Calculated properties

CoYGe<sub>2</sub> (Cmcm) was studied in r²SCAN, where its volume of the conventional unit cell (Z = 4) equals 280.2 Å³.

Within PET-OMat-S (machine-learned potential), In<sub>2</sub>Cu<sub>2</sub>NiCo<sub>3</sub> (Fmmm) is found to have a volume of the conventional unit cell (32 atoms) of 429.1 Å³.

Within GGA-PBEsol, delafossite RhCuO<sub>2</sub> (R-3m) is found to have a volume of the conventional unit cell (hexagonal axes, Z = 3) of 138.5 Å³.

Within r2SCANh, MgSnN2 (Pna21) is found to have a volume of the conventional unit cell (Z = 4) of 221.0 Å³ and a volume per atom of 13.81 Å³.

Sn<sub>3</sub>Si<sub>2</sub>Ge (Cm) was studied in GGA-PBEsol (remark: doubtful: it relaxed to a cell whose proportions differ from the given one's by over 8%), where its volume of the conventional unit cell equals 327.4 Å³ and its number of atoms in the cell equals 12.

BiFePbBaO<sub>6</sub> (F-43m) was studied in GGA-PBE, where its volume of the conventional unit cell (40 atoms) equals 586.7 Å³.

Pb2ZrTiO6 (P4mm) was studied in GGA-PBE, where its volume of the conventional unit cell equals 142.7 Å³ and its number of atoms in the cell equals 10.

Within r²SCAN, Pd<sub>2</sub>Li<sub>2</sub>Ge (R-3m) is found to have a volume of the conventional unit cell (hexagonal axes) of 207.6 Å³, a number of formula units Z of 3 and a volume per atom of 13.84 Å³.

ordered Hf<sub>0.125</sub>Ti<sub>0.875</sub>NbC<sub>2</sub> (P-1) was studied in r²SCAN, where its volume of the conventional unit cell equals 347.5 Å³ and its number of atoms in the cell equals 32.

TaNi5 (Cmmm) was studied in PET-OMat-S (machine-learned potential), where its volume of the conventional unit cell equals 141.6 Å³ and its number of formula units Z equals 2.

In<sub>4</sub>As<sub>2</sub>NP (Cm) was studied in GGA-PBEsol, where its volume of the conventional unit cell equals 381.2 Å³ and its number of atoms in the cell equals 16.

Within GGA-PBEsol, CoTi<sub>5</sub> (P6<sub>3</sub>/mmc) is found to have a volume of the conventional unit cell of 185.6 Å³ and a number of atoms in the cell of 12.